{"formula": "I10La6Ni", "sg": "P-1", "xc": "r²SCAN+rVV10", "volume per atom [Å3/atom]": 41.2}
{"formula": "CoNiPd2", "sg": "Pmm2", "xc": "MACE-MPA-0 (machine-learned potential)", "wavenumber of the lowest-lying optical phonon at the Brillouin zone centre (negative if imaginary) [cm-1]": 111.4}
{"formula": "rutile tin dioxide", "xc": "DFT (PBEsol)", "lattice constant a [Å]": 4.773, "lattice constant c [Å]": 3.216, "ρ [g/cm3]": 6.830, "mean nearest-neighbor separation [Å]": 2.067, "average distance from Sn to its 6 nearest neighbors [Å]": 2.071, "lab value": "a = 4.73, c = 3.18 Å (cassiterite), density 6.95 g/cm³ (298 K)"}
{"formula": "nickel(II) telluride (NiTe)", "sg": "P63/mmc", "case": "on the lattice of PdTe", "xc": "HSE06 hybrid DFT", "largest on-site spin moment [Bohr magnetons]": 1.415}